Computed values

SnHgSe₂, 2D form, bilayer, 180° twist, Se on top of Sn by rVV10 => adhesion energy between the two layers 0.337 J m⁻²